First-principles data

DFT-r2SCAN gives a-CoZr (atomic ratio Co:Zr = 86:14) (remark: a learned potential made the glass; some cells are partly ordered) a vibrational entropy at 300 K of 3.78 k_B per atom and a zero-point energy of 34.0 meV/atom.
r²SCAN+rVV10 predicts that non-crystalline SiNO (atomic ratio Si:N:O = 78:17:5, ρ = 2.291 g/cm³) (remark: a learned potential made the glass) has a vibrational entropy at 300 K of 2.12 k_B per atom and a zero-point energy of 73.1 meV/atom.
r²SCAN+rVV10 predicts that non-crystalline Si–B–O–N (20.6 at.% Si, 18.3 at.% B, 45.8 at.% O and 15.3 at.% N) (remark: a learned potential made the glass; the cells have voids) has a vibrational entropy at 300 K of 1.48 k_B per atom and a zero-point energy of 119 meV/atom.
r²SCAN+rVV10 gives non-crystalline Al–Si–Ba–O (16 at.% Al, 13.7 at.% Si, 9.4 at.% Ba and 60.9 at.% O) (remark: a learned potential made the glass) a vibrational entropy at 300 K of 2.13 k_B per atom and a zero-point energy of 87.2 meV/atom.
r²SCAN+rVV10 predicts that amorphous Hf41Si32Al27 oxide (remark: a learned potential made the glass) has a vibrational entropy at 300 K of 2.00 k_B per atom and a zero-point energy of 85.4 meV/atom.
r²SCAN+rVV10 gives non-crystalline GeTeS (atomic ratio Ge:Te:S = 24:44:32) (remark: a learned potential made the glass; the alloy has partly unmixed) a vibrational entropy at 300 K of 4.85 k_B per atom and a zero-point energy of 29.9 meV/atom.
r²SCAN+rVV10 predicts that amorphous Hf81Ba19 oxide (remark: a learned potential made the glass) has a vibrational entropy at 300 K of 2.68 k_B per atom and a zero-point energy of 63.1 meV/atom.
r²SCAN+rVV10 gives non-crystalline Hf–La–O–N (27.9 at.% Hf, 7.4 at.% La, 60.1 at.% O and 4.5 at.% N) (remark: a learned potential made the glass) a vibrational entropy at 300 K of 2.62 k_B per atom and a zero-point energy of 63.7 meV/atom.